Simulation summary

Sn7Si [P-43m, No. 215] | revPBE (remark: doubtful: it includes the strain energy of another functional's geometry) | energy of mixing from Sn and Si in the Fd-3m structure: 60.19 meV/atom